HSE06 predicts that Mg2Cd3S4Se in Imm2 (+0.75% biaxial strain in the (001) plane) has a theoretical minimum direct band gap of 2.663 eV.
r2SCAN+rVV10 gives Ba10In12OSe9 in Cm an atomic volume of 32.2 Å^3/atom.
HSE06 predicts that CaNiO$_{3}$ (calcium nickel oxide) in Cmcm has a theoretical E$_{g}$^dir of 1.89 eV.
r2SCAN+rVV10 predicts that C$_{19}$H$_{15}$N$_{3}$O$_{2}$ in P$\bar{1}$ has an atomic volume of 9.4 Å^3/atom.
HSE06 predicts that Zn on Al's site next to a vacancy of O in α-Al2O3 in R-3c has an E$_{bind}$ (p-type limit, E$_{F}$ = E$_{v}$, isolated defects minus complex) of 0.24 eV, an E$_{bind}$ (E$_{F}$ = E$_{v}$ + E$_{g}$/2, isolated defects minus complex) of 1.32 eV, an E$_{bind}$ (n-type limit, E$_{F}$ = E$_{c}$, isolated defects minus complex) of 0.88 eV and an E$_{bind}$ (neutral defects, isolated defects minus complex) of 4.27 eV.
LDA predicts that IrCo3Ni2 in Amm2 has a total magnetic moment per atom of 1.05 μB per atom.
r2SCAN+U shifted to the HSE06 gap gives Ba$_{3}$Sn$_{2}$MoO$_{9}$ (barium tin molybdenum oxide) in C2/m a refractive index at 589 nm in a direction 34° from the a axis of 2.13, a n at 589 nm along the indicatrix axis 34° from the crystallographic c axis of 2.19 and an index of refraction for b-polarized light (589 nm) of 2.20.
r²SCAN predicts that Ca$_{2}$ScPt$_{7}$Si$_{3}$ (calcium scandium platinum silicide) in I$\bar{4}$m2 has an interband contribution to ε$_{2}$ at 0.5 eV of 45, an interband contribution to ε$_{2}$ at 0.75 eV of 41, an interband contribution to ε$_{2}$ at 1 eV of 37, an interband contribution to ε$_{2}$ at 1.25 eV of 34, an interband contribution to ε$_{2}$ at 1.5 eV of 29 and an interband contribution to ε$_{2}$ at 2 eV of 23.